DFT results

MoO₃ in Pna2₁, Li in an interstitial position, in the growth regime where the defect forms most readily by r²SCAN with HSE06 band edges -> formation energy with Fermi level at valence band top (charge +1) -2.06 eV, formation energy with Fermi level at valence band top (charge 0) 1.00 eV
O1-NiO₂, substitutional vanadium on the Ni site, in equilibrium with the competing phases the host would decompose into by r²SCAN+rVV10 with HSE06 band edges (remark: further charges may be stable) -> formation energy with Fermi level at valence band top (charge +1) 0.22 eV, formation energy with Fermi level at valence band top (charge 0) 1.83 eV
La₄N₂Se₃ in C2/c, Se vacancy, Wyck. 4e, frac. coords 0 0.4 0.25, defect's lowest-energy growth limit by r²SCAN+rVV10 with HSE06 band edges (remark: further charges may be stable) -> formation energy with Fermi level at valence band top (charge +2) -3.33 eV, formation energy with Fermi level at valence band top (charge +1) -1.72 eV
moganite (SiO₂), substitutional C on the O site, 8f position, fractional coordinates 0.21, 0.43, 0.69, synthesis conditions most favouring the defect by r²SCAN with HSE06 band edges (remark: further charges may be stable) -> formation energy with Fermi level at valence band top (charge +1) 2.56 eV, formation energy with Fermi level at valence band top (charge 0) 4.01 eV, formation energy with Fermi level at valence band top (charge -1) 9.04 eV
delafossite LaCuO₂ in R-3m, O vacancy, in the growth regime where the defect forms most readily by r²SCAN with HSE06 band edges (remark: further charges may be stable) -> formation energy with Fermi level at valence band top (charge +2) 0.26 eV, formation energy with Fermi level at valence band top (charge +1) 1.79 eV, formation energy with Fermi level at valence band top (charge 0) 3.70 eV
CdSbP in C2, substitutional S on the P site, in the growth regime where the defect forms most readily by r²SCAN+rVV10 with HSE06 band edges -> formation energy with Fermi level at valence band top (charge +1) 0.68 eV, formation energy with Fermi level at valence band top (charge 0) 1.39 eV, formation energy with Fermi level at valence band top (charge -1) 2.44 eV
Ba2MgMoO6 in Fm-3m, Mo vacancy, in the growth that favours it most by r²SCAN with HSE06 band edges -> formation energy with Fermi level at valence band top (charge +3) 1.88 eV, formation energy with Fermi level at valence band top (charge +1) 5.01 eV, formation energy with Fermi level at valence band top (charge -1) 8.74 eV, formation energy with Fermi level at valence band top (charge -2) 10.75 eV, formation energy with Fermi level at valence band top (charge -3) 13.46 eV
Ca₂BiGaO₆ in P2₁/c, H in an interstitial position, in equilibrium with the competing phases the host would decompose into by r²SCAN with HSE06 band edges (remark: further charges may be stable) -> formation energy with Fermi level at valence band top (charge +1) -1.05 eV, formation energy with Fermi level at valence band top (charge -1) 4.86 eV
CaAg₂O₄ in I4₁/a, Ag vacancy, in equilibrium with the competing phases the host would decompose into by r²SCAN with HSE06 band edges -> formation energy with Fermi level at valence band top (charge -3) 11.16 eV
zinc-blende BeS in F-43m, substitutional O on the S site, in the growth regime where the defect forms most readily by r²SCAN with HSE06 band edges -> formation energy with Fermi level at valence band top (charge 0) 1.80 eV, formation energy with Fermi level at valence band top (charge -1) 6.34 eV
CdAl₄Sb₄S in R3m, Al vacancy, under growth conditions most conducive to the defect, on the 3a site at (0, 0, 0.79) by r²SCAN+rVV10 with HSE06 band edges -> formation energy with Fermi level at valence band top (charge -1) 3.10 eV, formation energy with Fermi level at valence band top (charge -2) 3.70 eV, formation energy with Fermi level at valence band top (charge -3) 4.92 eV
Nb2O5 in P1, interstitial H, in the growth that favours it most by r²SCAN with HSE06 band edges -> formation energy with Fermi level at valence band top (charge +1) -2.64 eV, formation energy with Fermi level at valence band top (charge 0) 0.40 eV
BaPdS₂ in Cmcm, substitutional K on the Ba site, in the growth regime where the defect forms most readily by r²SCAN+rVV10 with HSE06 band edges -> formation energy with Fermi level at valence band top (charge 0) 0.93 eV, formation energy with Fermi level at valence band top (charge -1) 0.97 eV
CdBeSe2 in Pna21, Al on Be's site, in the growth that favours it most by r²SCAN with HSE06 band edges -> formation energy with Fermi level at valence band top (charge +1) -1.58 eV, formation energy with Fermi level at valence band top (charge 0) 1.20 eV, formation energy with Fermi level at valence band top (charge -1) 4.12 eV
PtTeSe₄ in C2/m, H in an interstitial position, in the growth regime where the defect forms most readily by r²SCAN+rVV10 with HSE06 band edges (remark: further charges may be stable) -> formation energy with Fermi level at valence band top (charge +1) 1.14 eV, formation energy with Fermi level at valence band top (charge -1) 1.21 eV
WSeS in P-3m1, W vacancy, in the growth regime where the defect forms most readily by r²SCAN+rVV10 with HSE06 band edges -> formation energy with Fermi level at valence band top (charge +2) 4.89 eV, formation energy with Fermi level at valence band top (charge +1) 4.09 eV, formation energy with Fermi level at valence band top (charge 0) 4.02 eV, formation energy with Fermi level at valence band top (charge -1) 4.46 eV, formation energy with Fermi level at valence band top (charge -2) 5.41 eV, formation energy with Fermi level at valence band top (charge -3) 6.79 eV